First-principles data

## Sr2CaICl5 (space group Pca21)
r²SCAN+rVV10 results
conventional cell volume: 1041 Å³
number of atoms in the cell: 36

## Al (space group Fm-3m)
BLYP results
cell volume V (4 atoms): 69.60 Å³

## hafnium indium carbide MAX phase
PET-MAD-S 1.6 (machine-learned potential) results
cell volume V: 139.7 Å³
number of atoms in the cell: 8

## iron monosulfide (space group P6_3/mmc)
MACE-MPA-0 (machine-learned potential) results
cell volume V (Z = 2): 49.68 Å³
volume per atom: 12.42 Å³

## HfMnSb2 (space group P-3m1)
PBEsol results
cell volume V (4 atoms): 85.48 Å³
volume per atom: 21.37 Å³

## CaMg2P2O8 (space group R-3)
SevenNet-0 (machine-learned potential) results
unit cell volume (hexagonal axes): 438.1 Å³
number of atoms in the cell: 39
volume per atom: 11.23 Å³

## MgCdSSe (space group Pmm2)
PBE results
unit cell volume: 105.4 Å³
number of atoms in the cell: 4
volume per atom: 26.34 Å³

## rocksalt strontium monoxide (space group Fm-3m)
SevenNet-l3i5 (machine-learned potential) results
unit cell volume: 141.1 Å³
number of atoms in the cell: 8

## HoFe4In6 (space group I-42m)
PBE results
cell volume V: 453.0 Å³
number of formula units Z: 2
volume per atom: 20.59 Å³

## AuAlTe2 (space group I-42d)
HSE06+D3 results
unit-cell volume: 457.0 Å³
number of formula units Z: 4
volume per atom: 28.56 Å³

## BiMn2ScO6 (space group R3)
PBE results
unit-cell volume (hexagonal axes, 30 atoms): 355.8 Å³

## V2MoAl (space group Ama2)
HSE06 results
conventional cell volume (16 atoms): 223.4 Å³

## Ag2CdGeTe4 (space group I-42m)
PET-OMAD-S (machine-learned potential) results
volume of the unit cell: 502.3 Å³
number of atoms in the cell: 16

## MgZn4S5 (space group Pmn2_1)
r²SCAN results
volume of the conventional unit cell: 773.2 Å³
number of formula units Z: 4

## dilithium oxide (space group P4_2/mnm)
SevenNet-l3i5 (machine-learned potential) results
unit-cell volume: 58.88 Å³
number of formula units Z: 2

## MgHSe (space group C2/m)
r²SCAN+rVV10 results
unit-cell volume (Z = 4): 262.3 Å³
volume per atom: 21.86 Å³